Calculated properties

AlBN2 (space group Pmn21), at 4 GPa by r2SCAN → maximum first-shell bond length around nitrogen 1.864 Å, volumetric strain -1.482 %